Al2CO [I-42d]
functional: r²SCAN
m*_DOS (electrons): 0.61 m_0
effective DOS N_c (T = 300 K): 1.2e+19 cm^-3
energy separation to the next conduction band: 0.00 eV
hole mass: 1.5 m_0
hole DOS mass m_dh: 3.8 m_0
effective DOS N_v (T = 300 K): 1.9e+20 cm^-3